According to r²SCAN+D4, ThH2I2 (R-3m) has a unit cell volume (hexagonal axes, Z = 3) of 366.4 Å³.
At the LAK level, LiCa2NS (P4/mmm) shows a cell volume V of 89.23 Å³ and a number of atoms in the cell of 5.
According to LDA, AgI (Fm3̄m, #225) has a unit-cell volume of 205.2 Å³, a number of formula units Z of 4 and a volume per atom of 25.65 Å³.
At the PBE level, CoNiCu (P3m1, #156) shows a volume of the conventional unit cell of 33.71 Å³ and a number of atoms in the cell of 3.
At the r2SCAN level, Sr₂Mo₂N₅ (Pmm2, #25) shows a unit-cell volume of 138.5 Å³ and a number of formula units Z of 1.
At the r2SCAN level, RbMg₂BO₃Br₂ (R32, #155) shows a cell volume V (hexagonal axes, Z = 3) of 652.4 Å³.
According to HSE06, corundum-type In2O3 (R-3c) has a volume of the unit cell (hexagonal axes) of 380.5 Å³ and a number of formula units Z of 6.
According to N12, InGa₃As₃N (Pm, #6) has a cell volume V (8 atoms) of 163.6 Å³.
At the HSE06 level, LaScHfPt₂ (F222, #22) shows a volume of the unit cell (20 atoms) of 458.7 Å³.
At the PBEsol level, Cu₂CdGeS₃Se (Cm, #8) shows a unit-cell volume of 321.7 Å³ and a number of formula units Z of 2.
At the r2SCAN level, RuNi (P4/mmm, #123) shows a cell volume (Z = 1) of 24.16 Å³.
According to r²SCAN+rVV10, K3Au3Bi2 (R-3m) has a cell volume (hexagonal axes, Z = 3) of 723.1 Å³ and a volume per atom of 30.13 Å³.
According to r2SCAN, SmNiBC (P4/nmm, #129) has a unit cell volume of 101.2 Å³ and a number of formula units Z of 2.
According to r2SCAN, Cs₂AcIO₆ (R3̄m, #166) has a unit-cell volume (hexagonal axes, 60 atoms) of 1166 Å³ and a volume per atom of 19.44 Å³.
At the r2SCAN level, PdPt₅ (P3̄m1, #164) shows a conventional cell volume (Z = 4) of 366.2 Å³ and a volume per atom of 15.26 Å³.
According to PET-OMat-S (machine-learned potential), LaAuGe (P6̄m2, #187) has a volume of the conventional unit cell (Z = 1) of 72.96 Å³ and a volume per atom of 24.32 Å³.
According to CHGNet 0.3.0 (machine-learned potential), InGaMgO₄ (R3m, #160) has a unit cell volume (hexagonal axes, 21 atoms) of 254.9 Å³ and a volume per atom of 12.14 Å³.
At the r2SCAN level, Ba2AuCu (Fm-3m) shows a unit cell volume of 493.6 Å³ and a number of atoms in the cell of 16.
According to PET-MAD-S 1.6 (machine-learned potential), CoAlO3 (R-3) has a unit cell volume (hexagonal axes, 30 atoms) of 255.2 Å³.
According to r2SCAN, CsTa₆₈S₈ (Cmmm, #65) has a unit cell volume (Z = 2) of 2994 Å³.
At the HSE06 level, Pd₂SeI₂ (I4₁/amd, #141) shows a conventional cell volume (20 atoms) of 700.6 Å³.
According to r2SCAN, Ru₄TaNb₃C₆ (P1, #1) has a conventional cell volume of 166.3 Å³ and a number of formula units Z of 1.
At the r²SCAN+rVV10 level, 2H-CuInO2 (P63/mmc) shows a volume of the unit cell (Z = 2) of 108.2 Å³.
At the PET-OMat-S (machine-learned potential) level, Hf3TiO8 (P-43m) shows a volume of the conventional unit cell (12 atoms) of 130.4 Å³.